Computed values

monoclinic AgCr(SO4)2 (C2/m) by r2SCAN+U -> vibrational entropy S_vib at T = 50 K 28 J/(mol K), vibrational entropy S_vib at T = 100 K 73 J/(mol K), vibrational entropy S_vib at T = 200 K 157 J/(mol K), vibrational entropy S_vib at T = 298 K 227 J/(mol K), vibrational entropy S_vib at T = 600 K 386 J/(mol K), vibrational entropy S_vib at T = 1000 K 524 J/(mol K)
monoclinic CuSe2Br (P2_1/c) by r2SCAN+rVV10 -> vibrational entropy S_vib at T = 50 K 28.4 J/(mol K), vibrational entropy S_vib at T = 100 K 68.4 J/(mol K), vibrational entropy S_vib at T = 200 K 126.0 J/(mol K), vibrational entropy S_vib at T = 298 K 163.6 J/(mol K), vibrational entropy S_vib at T = 600 K 231.6 J/(mol K), vibrational entropy S_vib at T = 1000 K 282.4 J/(mol K)
orthorhombic Sn7GeO16 (Immm) by r²SCAN -> vibrational entropy S_vib at T = 50 K 17 J/(mol K), vibrational entropy S_vib at T = 100 K 86 J/(mol K), vibrational entropy S_vib at T = 200 K 259 J/(mol K), vibrational entropy S_vib at T = 298 K 413 J/(mol K), vibrational entropy S_vib at T = 600 K 763 J/(mol K), vibrational entropy S_vib at T = 1000 K 1054 J/(mol K)
tetragonal In2SnTe (I-42d) by r2SCAN+rVV10 -> vibrational entropy S_vib at T = 50 K 40.4 J/(mol K), vibrational entropy S_vib at T = 100 K 86.4 J/(mol K), vibrational entropy S_vib at T = 200 K 147.2 J/(mol K), vibrational entropy S_vib at T = 298 K 185.6 J/(mol K), vibrational entropy S_vib at T = 600 K 254.4 J/(mol K), vibrational entropy S_vib at T = 1000 K 304.8 J/(mol K)
CsCl-type RhIn (Pm-3m) by r²SCAN -> vibrational entropy S_vib at T = 50 K 7.4 J/(mol K), vibrational entropy S_vib at T = 100 K 26.2 J/(mol K), vibrational entropy S_vib at T = 200 K 55.2 J/(mol K), vibrational entropy S_vib at T = 298 K 74.0 J/(mol K), vibrational entropy S_vib at T = 600 K 108.2 J/(mol K), vibrational entropy S_vib at T = 1000 K 133.6 J/(mol K)
tetragonal Ti4O5 (I4/m) by r2SCAN+U -> vibrational entropy S_vib at T = 50 K 3.6 J/(mol K), vibrational entropy S_vib at T = 100 K 22.5 J/(mol K), vibrational entropy S_vib at T = 200 K 86.4 J/(mol K), vibrational entropy S_vib at T = 298 K 147.6 J/(mol K), vibrational entropy S_vib at T = 600 K 283.5 J/(mol K), vibrational entropy S_vib at T = 1000 K 393.3 J/(mol K)
BaSeS3 (Pnma) by r2SCAN+rVV10 -> vibrational entropy S_vib at T = 50 K 25.0 J/(mol K), vibrational entropy S_vib at T = 100 K 67.5 J/(mol K), vibrational entropy S_vib at T = 200 K 132.5 J/(mol K), vibrational entropy S_vib at T = 298 K 177.0 J/(mol K), vibrational entropy S_vib at T = 600 K 260.5 J/(mol K), vibrational entropy S_vib at T = 1000 K 323.5 J/(mol K)
LiAg3O2 (Ibam) by r²SCAN -> vibrational entropy S_vib at T = 50 K 28.8 J/(mol K), vibrational entropy S_vib at T = 100 K 70.2 J/(mol K), vibrational entropy S_vib at T = 200 K 134.4 J/(mol K), vibrational entropy S_vib at T = 298 K 183.0 J/(mol K), vibrational entropy S_vib at T = 600 K 279.6 J/(mol K), vibrational entropy S_vib at T = 1000 K 354.0 J/(mol K)
monoclinic Ba2Mg3H10 (C2/m) by r²SCAN -> vibrational entropy S_vib at T = 50 K 22 J/(mol K), vibrational entropy S_vib at T = 100 K 64 J/(mol K), vibrational entropy S_vib at T = 200 K 138 J/(mol K), vibrational entropy S_vib at T = 298 K 202 J/(mol K), vibrational entropy S_vib at T = 600 K 372 J/(mol K), vibrational entropy S_vib at T = 1000 K 534 J/(mol K)
cubic CaMgNiH4 (P2_13) by r²SCAN -> vibrational entropy S_vib at T = 50 K 7.7 J/(mol K), vibrational entropy S_vib at T = 100 K 29.4 J/(mol K), vibrational entropy S_vib at T = 200 K 70.7 J/(mol K), vibrational entropy S_vib at T = 298 K 105.7 J/(mol K), vibrational entropy S_vib at T = 600 K 189.0 J/(mol K), vibrational entropy S_vib at T = 1000 K 264.6 J/(mol K)
tetragonal Sr4CaF10 (I4/m) by r²SCAN -> vibrational entropy S_vib at T = 50 K 22 J/(mol K), vibrational entropy S_vib at T = 100 K 99 J/(mol K), vibrational entropy S_vib at T = 200 K 267 J/(mol K), vibrational entropy S_vib at T = 298 K 396 J/(mol K), vibrational entropy S_vib at T = 600 K 642 J/(mol K), vibrational entropy S_vib at T = 1000 K 830 J/(mol K)
BaBi3Fe3TiO12 (R3) by r2SCAN+U -> vibrational entropy S_vib at T = 50 K 46 J/(mol K), vibrational entropy S_vib at T = 100 K 134 J/(mol K), vibrational entropy S_vib at T = 200 K 316 J/(mol K), vibrational entropy S_vib at T = 298 K 464 J/(mol K), vibrational entropy S_vib at T = 600 K 776 J/(mol K), vibrational entropy S_vib at T = 1000 K 1022 J/(mol K)